Computed values

Formula & Space group & Theory & Remark & Result \\
\hline
GaIn3N4 & P-43m & PBEsol & - & unit-cell volume 115.1 Å³; number of formula units Z 1; volume per atom 14.38 Å³ \\
SnAg2BaS4 & I222 & MACE-MPA-0 (machine-learned potential) & - & unit cell volume 416.1 Å³; number of formula units Z 2 \\
TiTaRuCo3 & R3m & PBEsol & - & volume of the conventional unit cell (hexagonal axes, Z = 3) 229.1 Å³ \\
NbNBr & Pmmn & r2SCAN+D3 & - & cell volume V (6 atoms) 115.6 Å³; volume per atom 19.26 Å³ \\
SnSrS2 & Pmc21 & PET-OMAD-S (machine-learned potential) & - & unit-cell volume 204.7 Å³; number of formula units Z 2 \\
CrSeBr & Pmmn & r2SCAN+rVV10 & - & unit-cell volume 141.7 Å³; number of formula units Z 2 \\
CdSb2Br2 & P-3m1 & rev-vdW-DF2 & - & conventional cell volume 161.2 Å³; number of formula units Z 1 \\
Fe2CuI6Br2 & P-1 & r2SCAN+U+rVV10 & - & unit cell volume (11 atoms) 413.2 Å³ \\
Al2S2Te & I41md & PBEsol & doubtful: two programs disagree under PBEsol & unit cell volume 496.8 Å³; number of formula units Z 4 \\
KC2N2I & C2/m & AM05 & - & volume of the unit cell (Z = 2) 319.7 Å³ \\
VO2 & Pmma & r2SCAN+U & - & unit cell volume 118.3 Å³; number of formula units Z 4 \\
Pt3PdCoNiSi6 & Pm & r²SCAN & - & cell volume V (Z = 1) 160.5 Å³ \\
V2La3N6 & I4/mmm & PBEsol & - & volume of the unit cell (Z = 2) 296.1 Å³ \\
BiVLu2O8 & I-4 & CHGNet 0.3.0 (machine-learned potential) & - & conventional cell volume (Z = 2) 297.8 Å³ \\
Hf7Eu2N11 & C2/m & r²SCAN & - & volume of the unit cell 512.4 Å³; number of atoms in the cell 40; volume per atom 12.81 Å³ \\
MgSO4 & Cmcm & LDA & - & conventional cell volume 252.8 Å³; number of atoms in the cell 24; volume per atom 10.54 Å³ \\
BaAsF & Cmcm & r²SCAN & - & cell volume 288.2 Å³; number of atoms in the cell 12 \\
Mn2Ca3P2F4 & I4/mmm & r²SCAN & - & unit-cell volume 341.7 Å³; number of atoms in the cell 22; volume per atom 15.53 Å³ \\
CaPt2Ge3 & C2/m & r²SCAN & - & conventional cell volume (Z = 6) 672.5 Å³ \\
alpha-Zr & - & MEAM (force field) & - & cell volume 46.33 Å³; number of atoms in the cell 2 \\
Ag4In3GaSe8O32 & C2/m & r2SCANh & - & cell volume V 1367 Å³; number of formula units Z 2; volume per atom 14.24 Å³ \\
GaSbSe3 & Cc & MACE-MPA-0 (machine-learned potential) & - & conventional cell volume 599.9 Å³; number of formula units Z 4; volume per atom 29.99 Å³ \\
Os2As2TeSe & P-1 & PBEsol & - & volume of the unit cell 226.4 Å³; number of formula units Z 2 \\
Fe2Mn & Cmcm & r²SCAN & - & volume of the conventional unit cell (Z = 4) 153.7 Å³; volume per atom 12.81 Å³ \\
Ni4Y2GeP3 & P4mm & r²SCAN & - & cell volume (Z = 1) 143.9 Å³; volume per atom 14.39 Å³ \\
Ti3ZrN4 & P4/mmm & PBEsol & - & unit cell volume 80.22 Å³; number of formula units Z 1 \\
Zr2ScRh3 & Immm & PBEsol & - & unit cell volume (Z = 2) 206.1 Å³ \\
Hf2NO & R-3m & PBE & - & volume of the unit cell (hexagonal axes, Z = 3) 141.6 Å³ \\
MgAlGaSe2Te2 & C2 & LDA & - & conventional cell volume (14 atoms) 385.9 Å³; volume per atom 27.57 Å³ \\
Rh2Ni & I4/mmm & HSE06 & - & conventional cell volume 75.42 Å³; number of atoms in the cell 6 \\
AgAuSe2 & P21/c & HSE06 & - & unit-cell volume 187.0 Å³; number of formula units Z 2; volume per atom 23.37 Å³ \\
Al4MnLa & Pmma & r²SCAN & - & unit-cell volume 225.6 Å³; number of atoms in the cell 12 \\